MACE-MPA-0+D3(BJ) (machine-learned potential) run on ScSiSe3 (R-3) finished: unit-cell volume (hexagonal axes) = 703.0 Å³, number of atoms in the cell = 30
PBEsol run on CrF3 (R-3c) finished: unit-cell volume (hexagonal axes, Z = 6) = 277.5 Å³, volume per atom = 11.56 Å³